Within DFT-r2SCAN, tetragonal Na$_{2}$Tl$_{5}$Bi (I4/mmm, No. 139) is found to have a unit cell volume of 459.0 Å³ and a number of atoms in the cell of 16. ScPbPI2 (P-6m2) was studied in r2SCAN+rVV10, where its volume of the conventional unit cell (5 atoms) equals 196.7 Å³. cubic Ba$_{3}$CaO$_{4}$ (Pm$\bar{3}$m, No. 221) was studied in rigid-ion Morse (force field), where its volume of the unit cell (8 atoms) equals 153.9 Å³. Within DFT-PBEsol, cubic ZrSiO$_{4}$ (F$\bar{4}$3m, No. 216) is found to have a unit-cell volume (Z = 4) of 561.2 Å³. Within rSCAN, TiMo (Cmmm) is found to have a unit cell volume of 63.07 Å³, a number of formula units Z of 2 and a volume per atom of 15.77 Å³. Cu2AlBC2 (P-6m2) was studied in DFT-PBEsol, where its unit cell volume equals 59.42 Å³, its number of atoms in the cell equals 6 and its volume per atom equals 9.903 Å³. trigonal NbPt$_{4}$SSe$_{9}$ (P3m1, No. 156) was studied in rev-vdW-DF2, where its unit cell volume equals 315.8 Å³ and its number of atoms in the cell equals 15. HfSn3 (Cmmm) was studied in DFT-r2SCAN, where its volume of the unit cell (160 atoms) equals 4131 Å³.